[r2SCAN + spin-orbit coupling] CoPt4 in I4/mmm: spin-only saturation magnetization μ₀M_s = 0.55 T
[r²SCAN] wurtzite aluminium nitride in P63mc, hexagonal, B–B complex (B_Al–B_Al): E(+/0) - E_VBM = 0.82 eV
[r²SCAN] rhombohedral Sr3NiRhO6 in R-3c, rhombohedral, (11-20)-oriented surface, outermost layer 2 Sr, subsurface 2 O: site-projected magnetic moment of the outermost Ni atoms = 1.50 Bohr magnetons, site-projected magnetic moment of the outermost Rh atoms = 0.42 Bohr magnetons
[r²SCAN] tetragonal NaBa4SiS4 in I-4, tetragonal: volume = 31.7 Å^3/atom
[r²SCAN] LaAu2CdGa2 in P-3m1: volume = 21.1 Å^3/atom
[DD-RSH-CAM] orthorhombic Zn2GaO2N in Cmc21, orthorhombic, C substitutional on O (C_O) (remark: further charges may be stable): E(4+/2+) - E_VBM = 1.45 eV, E_CBM - E(4+/2+) = 2.08 eV, E(2+/0) - E_VBM = 2.26 eV, E_CBM - E(2+/0) = 1.28 eV, acceptor ionization energy (0/-) = 2.63 eV, E_CBM - E(0/-) = 0.90 eV
[r²SCAN] V4Co5Sb5 in I-4, (312) surface, ending in Co over CoSb, from the bulk band edges: surface electron affinity χ = 4.01 eV
[HSE06] monoclinic AcSnF7 in P21, monoclinic: calculated Eg (direct) = 7.57 eV, calculated band gap with SOC = 7.46 eV, calculated minimum vertical band gap in the presence of SOC = 7.53 eV
[DD-RSH-CAM] monoclinic Mg4SnSe6 in Cc, monoclinic, Sb substitutional on Sn (Sb_Sn) (remark: further charges may be stable): E(+/-) - E_VBM = 2.34 eV, E_CBM - E(+/-) = 0.99 eV
[r²SCAN] hexagonal Sc3Pd2Al3Si in P-62m, hexagonal: heat of formation = -0.75 eV/atom
[r2SCAN+rVV10] monoclinic PtRhS4 in C2/m, monoclinic: reflectivity (450 nm) = 47 %, reflectivity (550 nm) = 43 %, reflectivity (633 nm) = 41 %, reflectivity (650 nm) = 40 %
[r²SCAN] orthorhombic Ba6Ca5 in Immm, orthorhombic: net magnetization = 0.00 Bohr magnetons per atom
[r2SCAN+U] NiGa2O4 in Imma, at 600 K: frequency ω at which the normalized cumulative κL reaches 50% = 74 1/cm, frequency ω at which the normalized cumulative κL reaches 90% = 185 1/cm
[HSE06] cubic Hg3CdTe4 in P-43m, cubic: calculated Eg (direct) = 0.33 eV, calculated band gap with SOC = 0.00 eV
[r²SCAN] monoclinic cobalt distannide in C2/m, monoclinic: ⟨V_Bader⟩(Co) = 14.4 Å^3, ⟨V_Bader⟩(Sn) = 21.9 Å^3
[r2SCAN + spin-orbit coupling] CrCo2Ni6 in Fmmm: spin-only saturation magnetization μ₀M_s = 0.46 T
[r2SCAN with HSE06 band edges] triclinic In2O(PO4) in P-1, triclinic, O-site vacancy (V_O), 2i position, fractional coordinates 0.26, 0.99, 0.04 (remark: further charges may be stable): E(2+/0) - E_VBM = 1.87 eV, E_CBM - E(2+/0) = 1.47 eV
[r²SCAN] gamma-magnesium orthogermanate, [001] axis strained uniaxially by +2.4%: lowest zone-centre optic mode frequency (negative when imaginary) = 194.5 1/cm, Tr(κL)/3 at 300 K = 30.07 W m⁻¹ K⁻¹, κph(300 K) perpendicular to the c axis = 30.78 W m⁻¹ K⁻¹, lattice contribution to the c-axis thermal conductivity at 300 K = 28.67 W m⁻¹ K⁻¹, direction-averaged lattice contribution to the thermal conductivity at 300 K with every element isotopically pure = 31.25 W m⁻¹ K⁻¹
[r²SCAN] hexagonal TiCrIr2B2 in P-62m, hexagonal: modulus of rigidity (G) = 158 GPa, Young's modulus E = 395 GPa, Poisson's ratio = 0.25, density = 12.4 g/cm³, modulus of hydrostatic compression = 266 GPa, universal elastic anisotropy index = 0.25
[r2SCAN, against HSE06's band edges] monoclinic Mg2Si2As3P in C2, monoclinic, Ir substitutional on Si (Ir_Si): donor transition level below the conduction band minimum = 0.96 eV, EA − EV = 1.48 eV, depth of the defect's deepest level from the nearer band edge = 0.88 eV, defect PL peak position = 0.76 eV, classical energy barrier to non-radiative capture at the defect = 0.74 eV
[r2SCAN+rVV10] monoclinic AcSbS3 in P21/m, monoclinic: splitting of the top two valence bands = 0.16 eV
[r2SCAN + spin-orbit coupling] clinobarylite (BaBe2Si2O7), holes (remark: The holes are so heavy that they may hop rather than move in bands, which the calculation assumes): Seebeck coefficient at 300 K and a carrier concentration of 1e+18 cm⁻³ = 758 μV K⁻¹, Seebeck coefficient at 300 K and a carrier concentration of 1e+19 cm⁻³ = 560 μV K⁻¹, Seebeck coefficient at 300 K and a carrier concentration of 1e+20 cm⁻³ = 362 μV K⁻¹, Seebeck coefficient at 300 K and a carrier concentration of 1e+21 cm⁻³ = 169 μV K⁻¹
[r2SCAN+rVV10] C22H24O6S2 in P-1: splitting of the top two valence bands = 0.01 eV
[r2SCAN+U] rhombohedral CeY3(BO3)4 in R32, rhombohedral: E_above_hull = 48 meV per atom, density = 4.22 g/cm³